Computed values

monoclinic Pt$_{2}$Ni$_{3}$ (Pm) was studied in PBEsol+DMFT, where its electronic heat capacity coefficient γ equals 56.45 mJ/(mol K²).
Within DFT (r2SCAN), tetragonal ZrNbAs (I4/mmm) is found to have an energy above hull of 36 meV/atom, a cohesive energy of 5.95 eV/atom, a states at Fermi level of 0.49 per eV per atom, an unenhanced Sommerfeld coefficient of 3.48 mJ/(mol K²) and a density of 7.78 g/cm³.